Computed values

Task: estimate the DFT (r2SCAN) result for RhVO4 (rhodium orthovanadate) [Cmmm, #65].
Answer: real dielectric function ε1(633 nm) 5.6 and ε2 at 633 nm 12

Task: estimate the r2SCAN+rVV10 with HSE06 band edges result for the tetragonal BaMoO4(112)/rhombohedral TlBiS2(0001) interface.
Answer: band offset VBM(film) − VBM(substrate) -3.86 eV

Q: What does SG4 give for ordered Ba0.5Sr0.5Te [R-3m, #166] (+3% [11-20] uniaxial strain)?
A: The lowest zone-center optical phonon frequency (negative if imaginary) is 78.39 cm⁻¹.

Task: estimate the MACE-MPA-0 (machine-learned potential) result for Sr2PbSnO6 [P21/c] (at 12 GPa).
Answer: lowest zone-center optical phonon frequency (negative if imaginary) 78.76 cm⁻¹

Task: estimate the HSE06+SOC result for electrons in KScS2 [R-3m, #166].
Answer: (PF/τ)_max (300 K) 14 ×10¹⁰ W/(m K² s), (PF/τ)_max (600 K) 39 ×10¹⁰ W/(m K² s) and (PF/τ)_max (900 K) 69 ×10¹⁰ W/(m K² s)

Q: What does DFT (PBEsol) give for InAl4Sb4As [I-4] (remark: without LO-TO splitting)?
A: The top zone-centre optical mode is 324 cm⁻¹.

Task: estimate the r2SCAN+rVV10 result for TiNiCuAl [F-43m, #216] (biaxially strained by -0.5% in the (001) plane).
Answer: volume 12.7 Å³/atom

Task: estimate the DFT (r2SCAN) result for BaPt(SO4)2 [C2/m, #12].
Answer: conduction-band effective mass 2.40 mₑ

Q: What does r2SCAN+rVV10 give for Bi8Te9 [R-3m, #166]?
A: The Bi 6s partial density of states at the Fermi level per eV per Bi atom is 0.001, the Bi 6p partial density of states at the Fermi level per eV per Bi atom is 0.021, the Te 5s partial density of states at the Fermi level per eV per Te atom is 0.002 and the Te 5p partial density of states at the Fermi level per eV per Te atom is 0.003.

Q: What does r2SCAN+SOC give for holes in Y3InO6 [Cmc2_1, #36]?
A: The (PF/τ)_max (300 K) is 16 ×10¹⁰ W/(m K² s), the (PF/τ)_max (600 K) is 22 ×10¹⁰ W/(m K² s) and the (PF/τ)_max (900 K) is 23 ×10¹⁰ W/(m K² s).

Q: What does DFT (r2SCAN) give for CaLaGe3 [Fddd, #70]?
A: The magnetic moment per atom is 0.00 Bohr magnetons per atom.

Task: estimate the hybrid DFT (HSE06) result for TlGaO2 [R-3m].
Answer: theoretical band gap 0.33 eV

Task: estimate the SevenNet-l3i5 (machine-learned potential) result for CuAg2SnTe4 [I-42m].
Answer: lowest zone-center optical phonon frequency (negative if imaginary) 29.76 cm⁻¹

Task: estimate the DFT (r2SCAN) result for Ag3Mg2SnS6 [C2/m, #12].
Answer: density of states at the Fermi level 0.49 per eV per atom

Q: What does DFT (r2SCAN) give for CaYZn [I4mm, #107]?
A: The unscreened plasma frequency is 2.99 eV, the RMS Fermi velocity is 3.44 ×10⁵ m/s, the resistivity–mean free path product (ρλ) is 19.7 ×10⁻¹⁶ Ω m², the smallest intraband plasma frequency is 2.99 eV, the largest principal plasma frequency is 3.00 eV and the ρ × λ (best axis) is 17.8 ×10⁻¹⁶ Ω m².

Q: What does HSE06, as a correction to r2SCAN give for a (001)-oriented surface of Ra3Ba4O2(O2)5 [I4/mmm, #139]?
A: The HSE06 E_vac − E_VBM at the most stable surface is 1.82 eV and the depth of the HSE06 conduction band minimum below the vacuum level is -0.92 eV.

Q: What does hybrid DFT (HSE06) give for KMoCl6 [Cm]?
A: The theoretical minimum vertical gap between the valence and conduction bands is 1.41 eV.

Q: What does DFT (LDA) give for C12H4F4Cl2O2 [P-1] (at 2 GPa)?
A: The theoretical minimum vertical band gap is 1.053 eV.

Task: estimate the DFT (PBEsol) result for Ca2TiRh3 [R-3m, #166] (biaxially strained by +1.2% in the (11-20) plane).
Answer: volume 18.0 Å³/atom

Q: What does r2SCAN+U give for CaTiV(PO4)3 [Cc, #9]?
A: The O 2p PDOS per atom integrated over occupied states is 5.0 and the barycentre of the filled part of the O 2p band referenced to the valence band edge Ev is -4.72 eV.

Q: What does DFT (r2SCAN) give for TiNi6Al5 [Immm, #71]?
A: The (ρλ)_max (worst transport axis) is 17.0 ×10⁻¹⁶ Ω m².

Task: estimate the r2SCAN+rVV10 result for C2/m Hf2Te(100) on Fd-3m Y2Ti2O7(110).
Answer: shortest interatomic distance across the interface 2.20 Å and interface dipole 1.08 eV

Task: estimate the r2SCAN+rVV10 result for Cs2NaCmCl6 [Fm-3m, #225].
Answer: magnetic moment per Cm site 6.65 μ_B

Q: What does r2SCAN+rVV10 give for amorphous Zn42Zr30In28 oxide (remark: a learned potential made the glass)?
A: The minimum thermal conductivity at 300 K (Cahill-Pohl model) is 0.96 W/mK, the glass-limit thermal conductivity from Cahill's formula for T ≫ ΘD is 1.1 W/mK, the vL is 5.30 km/s and the transverse sound velocity vt is 2.66 km/s.

Q: What does DFT (r2SCAN) give for La8MgAl7O24 [Pm-3m]?
A: The CIELAB lightness L* is 41, the CIELAB a* is -2, the CIELAB yellow-blue coordinate b* is -2 and the CIE 1976 a,b chroma is 2.

Q: What does DFT (r2SCAN) give for Ni3In [I4/mmm]?
A: The CIELAB lightness L* is 82, the CIELAB a* is 1, the CIELAB yellow-blue coordinate b* is 10 and the CIE 1976 a,b chroma is 10.

Q: What does r2SCAN+SOC give for RbScIn2Br6 [R-3, #148]?
A: The energy separation of the spin-split valence bands is 0.00 meV, the spin-splitting parameter α of the valence band is 0.00 eV Å, the conduction-band spin splitting Δc is 0.00 meV and the conduction-band spin-splitting coefficient α is 0.00 eV Å.

Q: What does DFT (r2SCAN) give for SrAg2SnS3Se [P2_1, #4]?
A: The D_calc is 4.989 g/cm³, the avg. NN distance rNN is 2.529 Å, the cell length a is 6.959 Å, the unit-cell edge length b is 7.221 Å, the unit-cell parameter c is 7.911 Å and the ∠(a, c) of the conventional cell is 90.13 degrees.

Q: What does r2SCAN+rVV10 give for Rb2TcI6 [Fm-3m, #225]?
A: The largest on-site spin moment (sphere-integrated) is 2.35 μ_B.

Q: What does v2-sregTM give for NiAu2Zn [P4/mmm, #123]?
A: The DOS within ~0.4 eV of EF is 0.402 states/eV per atom.

Task: estimate the DFT (r2SCAN) result for MnS2 (manganese disulphide) [P2_1/c, #14].
Answer: average atomic basin volume of manganese from Bader analysis 8.9 Å³ and average atomic basin volume of sulfur from Bader analysis 15.9 Å³

Q: What does DFT (r2SCAN) give for YSc2Ag [Immm, #71]?
A: The average net Bader charge per Ag atom is -2.22 e.